| Formula | Space group | Functional | Remark | Result |
|---|---|---|---|---|
| Ag<sub>2</sub>Ga<sub>3</sub>Sn | Cmcm, #63 | r²SCAN | - | volume of the unit cell 462.2 Å³; number of atoms in the cell 24 |
| MgHf<sub>3</sub>O<sub>4</sub> | Pm-3m, #221 | SCAN | - | volume of the unit cell 90.15 Å³; number of formula units Z 1 |
| Sn<sub>2</sub>Pb<sub>3</sub>Si<sub>3</sub> | Pm, #6 | GGA-PBE | - | volume of the unit cell 254.7 Å³; number of formula units Z 1 |
| CsCdBrCl<sub>2</sub> | P4/mmm, #123 | r²SCAN | - | volume of the unit cell (Z = 1) 153.8 Å³; volume per atom 30.76 Å³ |
| Sn<sub>3</sub>Si<sub>2</sub> | Imma, #74 | GGA-PBEsol | - | volume of the unit cell 564.3 Å³; number of atoms in the cell 20 |
| rock-salt germanium(II) selenide | Fm-3m, #225 | r²SCAN | - | volume of the unit cell 177.4 Å³; number of formula units Z 4 |
| MgZrAu6 | C2/m | r²SCAN | - | volume of the unit cell 285.1 Å³; number of atoms in the cell 16; volume per atom 17.82 Å³ |
| AuSi2 | I4/mmm | GGA-PBEsol | - | volume of the unit cell (Z = 2) 99.44 Å³; volume per atom 16.57 Å³ |
| CoNiGe<sub>4</sub> | P4/mmm, #123 | GGA-PBE | - | volume of the unit cell (6 atoms) 92.85 Å³; volume per atom 15.47 Å³ |
| Au<sub>2</sub>HgSnS<sub>3</sub>Te | Cm, #8 | PET-MAD-S 1.6 (machine-learned potential) | - | volume of the unit cell 429.0 Å³; number of formula units Z 2; volume per atom 26.81 Å³ |
| alpha-tin monotelluride | - | r²SCAN | - | volume of the unit cell (hexagonal axes) 197.2 Å³; number of atoms in the cell 6; volume per atom 32.86 Å³ |
| CuAl<sub>2</sub>Se<sub>4</sub> | Fd-3m, #227 | SevenNet-l3i5 (machine-learned potential) | - | volume of the unit cell (Z = 8) 1174 Å³ |
| V<sub>6</sub>CuAu | Pm-3, #200 | GGA-PBEsol | - | volume of the unit cell 106.1 Å³; number of formula units Z 1 |
| MoWS<sub>6</sub> | C2/m, #12 | GFN1-xTB (tight binding) | - | volume of the unit cell (16 atoms) 309.2 Å³ |
| Rb2NbBr2I4 | C2/m | r²SCAN | - | volume of the unit cell 707.4 Å³; number of atoms in the cell 18 |
| CsInTe2 | C2/c | BLYP | - | volume of the unit cell (Z = 16) 3192 Å³; volume per atom 49.87 Å³ |
| TaMoS<sub>2</sub>Se<sub>2</sub> | P3m1, #156 | PBE+D3(BJ) | - | volume of the unit cell 231.1 Å³; number of formula units Z 2 |
| Pd<sub>4</sub>Ge | P-1, #2 | PET-OMat-S (machine-learned potential) | - | volume of the unit cell (10 atoms) 153.1 Å³; volume per atom 15.31 Å³ |
| KBaHgBi | F-43m, #216 | r²SCAN | - | volume of the unit cell (Z = 4) 595.5 Å³ |
| CrPt4CoP | P4/mmm | HSE | doubtful | volume of the unit cell (7 atoms) 103.0 Å³ |
| HfZrTaN3 | P3m1 | SevenNet-0 (machine-learned potential) | - | volume of the unit cell (Z = 2) 138.9 Å³ |
| Tl<sub>2</sub>NiPbTe<sub>4</sub> | I-42m, #121 | GGA-PBEsol | - | volume of the unit cell (Z = 2) 450.0 Å³ |
| Ge<sub>3</sub>SiC<sub>4</sub> | Pm, #6 | LDA | - | volume of the unit cell 94.16 Å³; number of formula units Z 1; volume per atom 11.77 Å³ |
| TaAlSi | P3<sub>1</sub>12, #151 | rev-vdW-DF2 | - | volume of the unit cell 140.0 Å³; number of formula units Z 3 |
| SrIr2Ga3 | Cmcm | r²SCAN | - | volume of the unit cell 450.5 Å³; number of atoms in the cell 24; volume per atom 18.77 Å³ |
| IrZn<sub>2</sub>Ge | P6<sub>3</sub>/mmc, #194 | r²SCAN | - | volume of the unit cell (8 atoms) 123.3 Å³ |
| KLaZr<sub>2</sub>O<sub>6</sub> | Amm2, #38 | GGA-PBE | - | volume of the unit cell 290.2 Å³; number of formula units Z 2 |
| NiCr<sub>3</sub>Ru<sub>4</sub>(BO<sub>3</sub>)<sub>8</sub> | R-3, #148 | r²SCAN | - | volume of the unit cell (hexagonal axes, 120 atoms) 1068 Å³ |
| HoCsSe<sub>2</sub> | R-3m, #166 | PET-OMat-S+D3(BJ) (machine-learned potential) | - | volume of the unit cell (hexagonal axes, Z = 3) 376.9 Å³ |
| Ag<sub>2</sub>Zn<sub>5</sub>Al | Pbam, #55 | GGA-PBEsol | - | volume of the unit cell 238.5 Å³; number of formula units Z 2; volume per atom 14.91 Å³ |
| hexagonal-diamond germanium | P6<sub>3</sub>/mmc, #194 | AM05 | - | volume of the unit cell (4 atoms) 92.79 Å³; volume per atom 23.20 Å³ |
| Pt3Fe3Co2 | P-4m2 | PET-OMat-S (machine-learned potential) | - | volume of the unit cell 105.6 Å³; number of formula units Z 1 |